Computed values

At the r2SCAN meta-GGA level, MoRe3B4 (space group P-6m2) shows a cell volume (8 atoms) of 84.96 Å³.
According to r2SCAN meta-GGA, Fe4Pd5 (space group I4/mmm) has a cell volume of 250.2 Å³, a number of formula units Z of 2 and a volume per atom of 13.90 Å³.
According to r2SCAN+U, Hg2Ni3F15 (space group P1) has a cell volume (Z = 1) of 246.6 Å³.
At the AM05 level, TiAl (space group P-6m2) shows a cell volume of 32.33 Å³ and a number of atoms in the cell of 2.
At the vdW-DF3-opt1 level, Sr3Pt (space group P6322) shows a cell volume of 321.9 Å³, a number of formula units Z of 2 and a volume per atom of 40.24 Å³.
At the HSE06 hybrid DFT level, AgGaSe2 (space group P-4m2) shows a cell volume (Z = 1) of 99.99 Å³.
At the DFT-LDA level, HgPbO3 (space group R3c) shows a cell volume (hexagonal axes) of 414.3 Å³ and a number of atoms in the cell of 30.
At the GGA-PBEsol level, Ti5Ir3Ga2 (space group P3m1) shows a cell volume (Z = 1) of 151.8 Å³.
At the r2SCAN meta-GGA level, RuNiAl2 (space group Fm-3m) shows a cell volume (Z = 4) of 199.8 Å³.
At the r2SCANh level, β-NaFeO2 shows a cell volume of 215.0 Å³ and a number of atoms in the cell of 16.
At the GGA-PBEsol level, 3C-SiC shows a cell volume (Z = 4) of 83.28 Å³.
At the GGA-PBE level, Ge3Si (space group P-4m2) shows a cell volume of 91.83 Å³, a number of formula units Z of 1 and a volume per atom of 22.96 Å³.